Calculated properties

Au3F8(100) (P2_1/c), outermost layer F, subsurface F, F and Au
functional: r2SCAN+rVV10
change in distance of the outermost F atoms from the slab midplane on relaxation: -0.03 Å

Hf2GaSb3(100) (P-4m2), outermost layer half a plane of HfGaSb, subsurface HfSb2
functional: r2SCAN meta-GGA
change in distance of the outermost Hf atoms from the slab midplane on relaxation: -0.44 Å
change in distance of the outermost Ga atoms from the slab midplane on relaxation: -0.10 Å
change in distance of the outermost Sb atoms from the slab midplane on relaxation: 0.25 Å

V8Cr2Ir(51-1) (C2/m), outermost layer V8Cr2Ir, subsurface V8Cr2Ir
functional: r2SCAN meta-GGA
change in distance of the outermost V atoms from the slab midplane on relaxation: -0.04 Å
change in distance of the outermost Cr atoms from the slab midplane on relaxation: -0.13 Å
change in distance of the outermost Ir atoms from the slab midplane on relaxation: -0.12 Å

BaPt2InSn (P21/m), (010) surface, ending in BaPt2InSn over BaPt2InSn
functional: r2SCAN meta-GGA
change in distance of the outermost Ba atoms from the slab midplane on relaxation: -0.03 Å
change in distance of the outermost Pt atoms from the slab midplane on relaxation: -0.21 Å
change in distance of the outermost In atoms from the slab midplane on relaxation: -0.01 Å
change in distance of the outermost Sn atoms from the slab midplane on relaxation: 0.25 Å

SrGe(PO4)2 (C2/m), (100) surface, ending in O over O and P
functional: r2SCAN meta-GGA
change in distance of the outermost O atoms from the slab midplane on relaxation: 0.19 Å

Sc2Mo3Si4(100) (Pnma), outermost layer half a plane of Sc, subsurface Si, Mo3Si2, Si, Si, Mo3Si2, Si, 4 Sc and Si
functional: r2SCAN meta-GGA
change in distance of the outermost Sc atoms from the slab midplane on relaxation: -0.15 Å

SrIrIn6(011) (Pmma), outermost layer In, subsurface In and SrIn2
functional: r2SCAN meta-GGA
change in distance of the outermost In atoms from the slab midplane on relaxation: 0.00 Å

Tl2Au2P2Se6(110) (C2/m), outermost layer Se, subsurface Tl
functional: r2SCAN+rVV10
change in distance of the outermost Se atoms from the slab midplane on relaxation: 0.08 Å

K2NiF4-type dicalcium silicate(001), outermost layer O, subsurface Ca
functional: r2SCAN meta-GGA
change in distance of the outermost O atoms from the slab midplane on relaxation: 0.00 Å

Ba4Hf3O10(001) (I4/mmm), outermost layer O, subsurface Ba
functional: r2SCAN meta-GGA
change in distance of the outermost O atoms from the slab midplane on relaxation: -0.02 Å

Ca3MgTe4(110) (P4/mmm), outermost layer Ca3MgTe4, subsurface Ca3MgTe4
functional: r2SCAN+rVV10
change in distance of the outermost Ca atoms from the slab midplane on relaxation: -0.05 Å
change in distance of the outermost Mg atoms from the slab midplane on relaxation: -0.43 Å

α-magnesium bismuthide(0001), outermost layer Mg, subsurface Bi
functional: r2SCAN+rVV10
change in distance of the outermost Mg atoms from the slab midplane on relaxation: -0.23 Å

SmCu4Ag(100) (F-43m), outermost layer half a plane of Ag, subsurface 2 Cu
functional: r2SCAN meta-GGA
change in distance of the outermost Ag atoms from the slab midplane on relaxation: -0.26 Å

Rb2Li2GeO4(010) (P-1), outermost layer O, subsurface Rb
functional: r2SCAN meta-GGA
change in distance of the outermost O atoms from the slab midplane on relaxation: -0.08 Å

CsCrP2O7(110) (P2_1/c), outermost layer O, subsurface CsO and Cs
functional: r2SCAN+U
change in distance of the outermost O atoms from the slab midplane on relaxation: 0.00 Å

BaSnO2(010) (P2_1/c), outermost layer BaSnO, subsurface O
functional: r2SCAN meta-GGA
change in distance of the outermost Sn atoms from the slab midplane on relaxation: 0.08 Å
change in distance of the outermost O atoms from the slab midplane on relaxation: -0.21 Å
change in distance of the outermost Ba atoms from the slab midplane on relaxation: -0.01 Å

diindium pentatelluride(I) (Cc), (010) facet, outermost layer Te, subsurface Te and Te
functional: r2SCAN+rVV10
change in distance of the outermost Te atoms from the slab midplane on relaxation: -0.69 Å

Co3InN (Pm-3m), (111) surface, ending in half a plane of N over Co3In
functional: r2SCAN meta-GGA
change in distance of the outermost N atoms from the slab midplane on relaxation: -0.13 Å

NdAuSb (P63/mmc), (10-10) surface, ending in AuSb over 2 Nd
functional: r2SCAN meta-GGA
change in distance of the outermost Sb atoms from the slab midplane on relaxation: -0.13 Å

SrAg2GeF8(001) (P2/m), outermost layer half a plane of Ag, subsurface F
functional: r2SCAN meta-GGA
change in distance of the outermost Ag atoms from the slab midplane on relaxation: -0.47 Å

CaInAlS4(001) (Cmcm), outermost layer half a plane of Ca, subsurface S
functional: r2SCAN meta-GGA
change in distance of the outermost Ca atoms from the slab midplane on relaxation: -0.31 Å

WRu3(001) (Pmmn), outermost layer 2 Ru, subsurface WRu
functional: r2SCAN meta-GGA
change in distance of the outermost Ru atoms from the slab midplane on relaxation: -0.09 Å

MnTiF6 (Fm-3m), (100) surface, ending in F over MnTiF4
functional: r2SCAN+U
change in distance of the outermost F atoms from the slab midplane on relaxation: 0.02 Å

cubic Laves phase PuRh2(110), outermost layer half a plane of PuRh, subsurface Rh, PuRh, Rh, PuRh, Rh, PuRh and Rh
functional: r2SCAN meta-GGA
change in distance of the outermost Pu atoms from the slab midplane on relaxation: -0.28 Å
change in distance of the outermost Rh atoms from the slab midplane on relaxation: -0.33 Å

SnSbSe3(001) (P2_1/m), outermost layer 2 Se, subsurface Sb
functional: r2SCAN+rVV10
change in distance of the outermost Se atoms from the slab midplane on relaxation: 0.00 Å

Sc3CuO(100) (P4/mbm), outermost layer Sc, subsurface ScCuO
functional: r2SCAN meta-GGA
change in distance of the outermost Sc atoms from the slab midplane on relaxation: -0.16 Å

lanthanum orthoantimonate(001) (P2_1/c), outermost layer O, subsurface LaO
functional: r2SCAN meta-GGA
change in distance of the outermost O atoms from the slab midplane on relaxation: -0.01 Å

Mg4In2N(001) (I4_1/amd), outermost layer In, subsurface Mg
functional: r2SCAN meta-GGA
change in distance of the outermost In atoms from the slab midplane on relaxation: 0.03 Å

melilite-type Ba2ZnGe2OS6(110), outermost layer half a plane of Zn, subsurface 2 S
functional: r2SCAN meta-GGA
change in distance of the outermost Zn atoms from the slab midplane on relaxation: -1.14 Å

ZnMo2O4(111) (Fd-3m), outermost layer half a plane of Mo, subsurface Zn
functional: r2SCAN+U
change in distance of the outermost Mo atoms from the slab midplane on relaxation: 0.10 Å

Sr2CdAs2(130) (Cmc2_1), outermost layer Sr, subsurface Cd
functional: r2SCAN+rVV10
change in distance of the outermost Sr atoms from the slab midplane on relaxation: -0.08 Å

In5S8(100) (F-43m), outermost layer 2 S, subsurface In2S2
functional: r2SCAN meta-GGA
change in distance of the outermost S atoms from the slab midplane on relaxation: 0.15 Å